Simulation summary

Crystal, Space group, Theory, Magnetic moment [μB/formula unit]
AgCrS2, R3m, r2SCAN, 0.00